Fm-3m ErAs(100) on I-4 ZnIn2Te4(100) by r2SCAN+rVV10 with HSE06 band edges (remark: this method failed a lab check: a barrier's change between two metals on one substrate; 4f levels left out) → electron barrier 0.64 eV, hole barrier 0.81 eV
low quartz (silicon(IV) oxide), Zr_Si-Cu_i pair by DFT (r2SCAN) (remark: the host may rearrange around Zr_Si–Cu_i(-1); the host may rearrange around Cu_i(-1)) → binding energy (positive if they attract) (Zr_Si(0) + Cu_i(-1) → Zr_Si–Cu_i(-1)) 0.99 eV